First-principles data

At the PET-OMAD-S+D3(BJ) (machine-learned potential) level, cubic Cd4SeS3 in P-43m shows a mixing energy relative to CdS and CdSe in the F-43m structure of 3.569 meV per atom.